Simulation summary

Valence-band holes in ordered Mg0.5Zn0.5Te (space group #115) was studied in r2SCAN + spin-orbit coupling, where its Seebeck coefficient at 900 K (doping 1e+18 per cm³) equals 660 μV/K, its Seebeck coefficient at 900 K (doping 1e+19 per cm³) equals 462 μV/K, its Seebeck coefficient at 900 K (doping 1e+20 per cm³) equals 270 μV/K and its Seebeck coefficient at 900 K (doping 1e+21 per cm³) equals 112 μV/K. Within HSE06 + spin-orbit coupling, n-type conduction in ScCuS2 (space group #156) is found to have a Seebeck coefficient at 900 K (doping 1e+18 per cm³) of -752 μV/K, a Seebeck coefficient at 900 K (doping 1e+19 per cm³) of -554 μV/K, a Seebeck coefficient at 900 K (doping 1e+20 per cm³) of -358 μV/K and a Seebeck coefficient at 900 K (doping 1e+21 per cm³) of -179 μV/K. Within HSE06 + spin-orbit coupling, valence-band holes in Mg3TeSe2 (space group #9) is found to have a Seebeck coefficient at 900 K (doping 1e+18 per cm³) of 731 μV/K, a Seebeck coefficient at 900 K (doping 1e+19 per cm³) of 532 μV/K, a Seebeck coefficient at 900 K (doping 1e+20 per cm³) of 335 μV/K and a Seebeck coefficient at 900 K (doping 1e+21 per cm³) of 144 μV/K. N-type conduction in arsenopyrite-type rhodium diphosphide was studied in r2SCAN + spin-orbit coupling (remark: The undoped crystal's own electrons and holes change the coefficient by 10 μV/K or more up to 10¹⁹ per cm³ at 600 K and up to 10²⁰ at 900 K, and the second set's often at heavier doping and lower temperature too. Those values, of which some even have their sign reversed, hang on the gap, and on giving electrons and holes the same relaxation time. r2SCAN usually makes a gap too narrow. HSE06 gives these bands a gap of 0.81 eV), where its Seebeck coefficient at 900 K (doping 1e+18 per cm³) equals 242 μV/K, its Seebeck coefficient at 900 K (doping 1e+19 per cm³) equals 170 μV/K, its Seebeck coefficient at 900 K (doping 1e+20 per cm³) equals -273 μV/K and its Seebeck coefficient at 900 K (doping 1e+21 per cm³) equals -190 μV/K. Valence-band holes in ordered Mg0.5Cd0.5Te (space group #122) was studied in r2SCAN + spin-orbit coupling, where its Seebeck coefficient at 900 K (doping 1e+18 per cm³) equals 668 μV/K, its Seebeck coefficient at 900 K (doping 1e+19 per cm³) equals 470 μV/K, its Seebeck coefficient at 900 K (doping 1e+20 per cm³) equals 277 μV/K and its Seebeck coefficient at 900 K (doping 1e+21 per cm³) equals 114 μV/K. Holes in Bi2GeSe4 (space group R3m) was studied in HSE06 + spin-orbit coupling, where its Seebeck coefficient at 900 K (doping 1e+18 per cm³) equals 3 μV/K, its Seebeck coefficient at 900 K (doping 1e+19 per cm³) equals 12 μV/K, its Seebeck coefficient at 900 K (doping 1e+20 per cm³) equals 83 μV/K and its Seebeck coefficient at 900 K (doping 1e+21 per cm³) equals 66 μV/K. Valence-band holes in RuNa3H7 (space group #136) was studied in r2SCAN + spin-orbit coupling (remark: The holes are so heavy that they may hop rather than move in bands, which the calculation assumes), where its Seebeck coefficient at 900 K (doping 1e+18 per cm³) equals 901 μV/K, its Seebeck coefficient at 900 K (doping 1e+19 per cm³) equals 703 μV/K, its Seebeck coefficient at 900 K (doping 1e+20 per cm³) equals 504 μV/K and its Seebeck coefficient at 900 K (doping 1e+21 per cm³) equals 305 μV/K. Valence-band holes in WAl2O6 (space group #162) was studied in HSE06 + spin-orbit coupling, where its Seebeck coefficient at 900 K (doping 1e+18 per cm³) equals 727 μV/K, its Seebeck coefficient at 900 K (doping 1e+19 per cm³) equals 529 μV/K, its Seebeck coefficient at 900 K (doping 1e+20 per cm³) equals 337 μV/K and its Seebeck coefficient at 900 K (doping 1e+21 per cm³) equals 177 μV/K. Valence-band holes in lapieite (NiCuSbS3) was studied in r2SCAN + spin-orbit coupling (remark: The undoped crystal's own electrons and holes change the coefficient by 10 μV/K or more up to 10¹⁹ per cm³ at 600 K and up to 10²⁰ at 900 K, and the second set's often at heavier doping and lower temperature too. Those values hang on the gap, and on giving electrons and holes the same relaxation time. r2SCAN usually makes a gap too narrow), where its Seebeck coefficient at 900 K (doping 1e+19 per cm³) equals 84 μV/K, its Seebeck coefficient at 900 K (doping 1e+20 per cm³) equals 296 μV/K and its Seebeck coefficient at 900 K (doping 1e+21 per cm³) equals 170 μV/K. Within r2SCAN + spin-orbit coupling, n-type conduction in Cd2MgS3 (space group #36) is found to have a Seebeck coefficient at 900 K (doping 1e+18 per cm³) of -448 μV/K, a Seebeck coefficient at 900 K (doping 1e+19 per cm³) of -255 μV/K and a Seebeck coefficient at 900 K (doping 1e+20 per cm³) of -97 μV/K. N-type conduction in ordered Mg0.25Hg0.75Se (space group #121) was studied in HSE06 + spin-orbit coupling, where its Seebeck coefficient at 900 K (doping 1e+18 per cm³) equals -306 μV/K and its Seebeck coefficient at 900 K (doping 1e+19 per cm³) equals -150 μV/K. Within r2SCAN + spin-orbit coupling, holes in Ga8As7N (space group F-43m) (remark: The undoped crystal's own electrons and holes change the coefficient by 10 μV/K or more up to 10²⁰ per cm³ at 300 K, up to 10²⁰ at 600 K and up to 10²⁰ at 900 K, and the second set's often at heavier doping and lower temperature too. Those values, of which some even have their sign reversed, hang on the overlap, and on giving electrons and holes the same relaxation time. r2SCAN can close a real gap. HSE06 gives these bands no gap) is found to have a Seebeck coefficient at 900 K (doping 1e+18 per cm³) of 7 μV/K, a Seebeck coefficient at 900 K (doping 1e+19 per cm³) of 10 μV/K, a Seebeck coefficient at 900 K (doping 1e+20 per cm³) of 42 μV/K and a Seebeck coefficient at 900 K (doping 1e+21 per cm³) of 103 μV/K. Within HSE06 + spin-orbit coupling, electrons in Sr3Rh8B6 (space group Fmmm) is found to have a Seebeck coefficient at 900 K (doping 1e+18 per cm³) of 5 μV/K, a Seebeck coefficient at 900 K (doping 1e+19 per cm³) of 5 μV/K, a Seebeck coefficient at 900 K (doping 1e+20 per cm³) of 5 μV/K and a Seebeck coefficient at 900 K (doping 1e+21 per cm³) of 9 μV/K. Within HSE06 + spin-orbit coupling, n-type conduction in double perovskite ScBa2SbO6 is found to have a Seebeck coefficient at 900 K (doping 1e+18 per cm³) of -666 μV/K, a Seebeck coefficient at 900 K (doping 1e+19 per cm³) of -468 μV/K, a Seebeck coefficient at 900 K (doping 1e+20 per cm³) of -274 μV/K and a Seebeck coefficient at 900 K (doping 1e+21 per cm³) of -111 μV/K. Within r2SCAN + spin-orbit coupling, electrons in Ca2ZnSbN (space group P4/mmm) (remark: The undoped crystal's own electrons and holes change the coefficient by 10 μV/K or more up to 10²⁰ per cm³ at 300 K, up to 10²⁰ at 600 K and up to 10²¹ at 900 K, and the second set's often at heavier doping and lower temperature too. Those values, of which some even have their sign reversed, hang on the overlap, and on giving electrons and holes the same relaxation time. r2SCAN can close a real gap. HSE06 gives these bands no gap) is found to have a Seebeck coefficient at 900 K (doping 1e+18 per cm³) of 23 μV/K, a Seebeck coefficient at 900 K (doping 1e+19 per cm³) of 23 μV/K, a Seebeck coefficient at 900 K (doping 1e+20 per cm³) of 19 μV/K and a Seebeck coefficient at 900 K (doping 1e+21 per cm³) of -44 μV/K. Within r2SCAN + spin-orbit coupling, n-type conduction in elpasolite cesium sodium yttrium fluoride is found to have a Seebeck coefficient at 900 K (doping 1e+18 per cm³) of -537 μV/K, a Seebeck coefficient at 900 K (doping 1e+19 per cm³) of -341 μV/K and a Seebeck coefficient at 900 K (doping 1e+20 per cm³) of -158 μV/K. Valence-band holes in wurtzite zinc telluride was studied in r2SCAN + spin-orbit coupling, where its Seebeck coefficient at 900 K (doping 1e+18 per cm³) equals 604 μV/K, its Seebeck coefficient at 900 K (doping 1e+19 per cm³) equals 407 μV/K, its Seebeck coefficient at 900 K (doping 1e+20 per cm³) equals 222 μV/K and its Seebeck coefficient at 900 K (doping 1e+21 per cm³) equals 78 μV/K. Within r2SCAN + spin-orbit coupling, holes in SrMg2As2 (space group P-3m1) is found to have a Seebeck coefficient at 900 K (doping 1e+18 per cm³) of 661 μV/K, a Seebeck coefficient at 900 K (doping 1e+19 per cm³) of 464 μV/K, a Seebeck coefficient at 900 K (doping 1e+20 per cm³) of 273 μV/K and a Seebeck coefficient at 900 K (doping 1e+21 per cm³) of 123 μV/K. Within HSE06 + spin-orbit coupling, n-type conduction in TiPb3O6 (space group #36) is found to have a Seebeck coefficient at 900 K (doping 1e+18 per cm³) of -608 μV/K, a Seebeck coefficient at 900 K (doping 1e+19 per cm³) of -411 μV/K, a Seebeck coefficient at 900 K (doping 1e+20 per cm³) of -222 μV/K and a Seebeck coefficient at 900 K (doping 1e+21 per cm³) of -69 μV/K. N-type conduction in NiCaO3 (space group #186) was studied in r2SCAN+U + spin-orbit coupling, where its Seebeck coefficient at 900 K (doping 1e+18 per cm³) equals -868 μV/K, its Seebeck coefficient at 900 K (doping 1e+19 per cm³) equals -673 μV/K, its Seebeck coefficient at 900 K (doping 1e+20 per cm³) equals -475 μV/K and its Seebeck coefficient at 900 K (doping 1e+21 per cm³) equals -277 μV/K. Within r2SCAN + spin-orbit coupling, holes in Mg6CdZnO8 (space group P4/mmm) is found to have a Seebeck coefficient at 900 K (doping 1e+18 per cm³) of 616 μV/K, a Seebeck coefficient at 900 K (doping 1e+19 per cm³) of 418 μV/K, a Seebeck coefficient at 900 K (doping 1e+20 per cm³) of 222 μV/K and a Seebeck coefficient at 900 K (doping 1e+21 per cm³) of 91 μV/K. Within r2SCAN + spin-orbit coupling, holes in SrBr2·H2O (space group Pnma) is found to have a Seebeck coefficient at 900 K (doping 1e+18 per cm³) of 727 μV/K, a Seebeck coefficient at 900 K (doping 1e+19 per cm³) of 529 μV/K, a Seebeck coefficient at 900 K (doping 1e+20 per cm³) of 334 μV/K and a Seebeck coefficient at 900 K (doping 1e+21 per cm³) of 157 μV/K. Within HSE06 + spin-orbit coupling, n-type conduction in vacancy-ordered double perovskite rubidium hexabromotitanate(IV) is found to have a Seebeck coefficient at 900 K (doping 1e+18 per cm³) of -821 μV/K, a Seebeck coefficient at 900 K (doping 1e+19 per cm³) of -623 μV/K, a Seebeck coefficient at 900 K (doping 1e+20 per cm³) of -424 μV/K and a Seebeck coefficient at 900 K (doping 1e+21 per cm³) of -225 μV/K. Within HSE06 + spin-orbit coupling, n-type conduction in La3SbO7 (space group #63) is found to have a Seebeck coefficient at 900 K (doping 1e+18 per cm³) of -569 μV/K, a Seebeck coefficient at 900 K (doping 1e+19 per cm³) of -372 μV/K, a Seebeck coefficient at 900 K (doping 1e+20 per cm³) of -186 μV/K and a Seebeck coefficient at 900 K (doping 1e+21 per cm³) of -55 μV/K. Within HSE06 + spin-orbit coupling, n-type conduction in PdSrF6 (space group #148) (remark: The electrons are so heavy that they may hop rather than move in bands, which the calculation assumes) is found to have a Seebeck coefficient at 900 K (doping 1e+18 per cm³) of -861 μV/K, a Seebeck coefficient at 900 K (doping 1e+19 per cm³) of -663 μV/K, a Seebeck coefficient at 900 K (doping 1e+20 per cm³) of -464 μV/K and a Seebeck coefficient at 900 K (doping 1e+21 per cm³) of -265 μV/K. Within HSE06 + spin-orbit coupling, valence-band holes in alpha-zinc molybdenum oxide (remark: The holes are so heavy that they may hop rather than move in bands, which the calculation assumes) is found to have a Seebeck coefficient at 900 K (doping 1e+18 per cm³) of 827 μV/K, a Seebeck coefficient at 900 K (doping 1e+19 per cm³) of 628 μV/K, a Seebeck coefficient at 900 K (doping 1e+20 per cm³) of 430 μV/K and a Seebeck coefficient at 900 K (doping 1e+21 per cm³) of 233 μV/K. Within HSE06 + spin-orbit coupling, n-type conduction in diopside (calcium magnesium disilicate) (space group #15) is found to have a Seebeck coefficient at 900 K (doping 1e+18 per cm³) of -532 μV/K, a Seebeck coefficient at 900 K (doping 1e+19 per cm³) of -336 μV/K and a Seebeck coefficient at 900 K (doping 1e+20 per cm³) of -154 μV/K. Holes in KSnAs (space group P63mc) was studied in HSE06 + spin-orbit coupling, where its Seebeck coefficient at 900 K (doping 1e+18 per cm³) equals 530 μV/K, its Seebeck coefficient at 900 K (doping 1e+19 per cm³) equals 385 μV/K and its Seebeck coefficient at 900 K (doping 1e+20 per cm³) equals 197 μV/K. N-type conduction in In2Se2S (space group #12) was studied in r2SCAN + spin-orbit coupling, where its Seebeck coefficient at 900 K (doping 1e+18 per cm³) equals -544 μV/K, its Seebeck coefficient at 900 K (doping 1e+19 per cm³) equals -356 μV/K, its Seebeck coefficient at 900 K (doping 1e+20 per cm³) equals -214 μV/K and its Seebeck coefficient at 900 K (doping 1e+21 per cm³) equals -104 μV/K. N-type conduction in Ba(OH)2·3H2O (space group #62) was studied in r2SCAN + spin-orbit coupling, where its Seebeck coefficient at 900 K (doping 1e+18 per cm³) equals -539 μV/K, its Seebeck coefficient at 900 K (doping 1e+19 per cm³) equals -342 μV/K and its Seebeck coefficient at 900 K (doping 1e+20 per cm³) equals -161 μV/K. Within r2SCAN + spin-orbit coupling, n-type conduction in GaZn2AgO4 (space group #121) (remark: The undoped crystal's own electrons and holes change the coefficient by 10 μV/K or more up to 10¹⁸ per cm³ at 600 K and up to 10¹⁹ at 900 K, and the second set's often at heavier doping and lower temperature too. Those values hang on the gap, and on giving electrons and holes the same relaxation time. r2SCAN usually makes a gap too narrow. HSE06 gives these bands a gap of 1.60 eV) is found to have a Seebeck coefficient at 900 K (doping 1e+18 per cm³) of -202 μV/K, a Seebeck coefficient at 900 K (doping 1e+19 per cm³) of -191 μV/K and a Seebeck coefficient at 900 K (doping 1e+20 per cm³) of -92 μV/K. Valence-band holes in CaB5O7F3 (space group #36) was studied in HSE06 + spin-orbit coupling, where its Seebeck coefficient at 900 K (doping 1e+18 per cm³) equals 800 μV/K, its Seebeck coefficient at 900 K (doping 1e+19 per cm³) equals 601 μV/K, its Seebeck coefficient at 900 K (doping 1e+20 per cm³) equals 403 μV/K and its Seebeck coefficient at 900 K (doping 1e+21 per cm³) equals 206 μV/K.